crystal	space group	method	remark	result
orthorhombic BiFr4AsSb4	Fmm2	DFT-r2SCAN	-	volume of the unit cell 2054 Å³; number of formula units Z 4; volume per atom 51.36 Å³
orthorhombic CdAg2SiS2Se2	Fmm2	DFT-PBEsol	-	unit-cell volume (32 atoms) 741.8 Å³
CsRbIn2Te4	P4/nbm	r2SCAN+rVV10	-	cell volume V (16 atoms) 598.9 Å³
VMoTaO6	P42nm	DFT-PBEsol	not the ground state; doubtful	unit-cell volume (Z = 2) 194.3 Å³
monoclinic NiKO2	C2/c	r2SCAN+U	-	unit cell volume (16 atoms) 284.8 Å³
trigonal Sn3Zr2S5Se5	P3m1	DFT (LDA)	-	unit-cell volume (15 atoms) 345.9 Å³
orthorhombic CdHg3S2Se2	Cmm2	DFT-PBEsol	-	unit cell volume (16 atoms) 432.6 Å³
orthorhombic AsSbSeTe2	Imm2	DFT-PBEsol	-	conventional cell volume 532.9 Å³; number of atoms in the cell 20
ZrPdPt7	Fmm2	DFT-r2SCAN	-	unit cell volume (36 atoms) 563.9 Å³; volume per atom 15.66 Å³
monoclinic SnGe4Te5	P2_1/m	r2SCAN+rVV10	-	conventional cell volume 563.8 Å³; number of atoms in the cell 20
tetragonal Sn3ZnIr4Ca2	P-4m2	DFT-HSE06	-	cell volume V (10 atoms) 205.4 Å³
tetragonal AlZn4PS4	I-4	DFT-r2SCAN	-	unit cell volume 396.6 Å³; number of formula units Z 2
t-Te	-	DFT-PBE	-	unit-cell volume (3 atoms) 105.2 Å³
trigonal AlLiRb2F6	P-3m1	DFT-r2SCAN	-	unit cell volume (10 atoms) 145.8 Å³
tetragonal Sn2Ru2ZrHf	P-4m2	SCAN+rVV10	-	unit-cell volume 124.2 Å³; number of formula units Z 1
Cs2Na	P42/mnm	DFT-r2SCAN	-	cell volume V (Z = 2) 623.5 Å³; volume per atom 103.9 Å³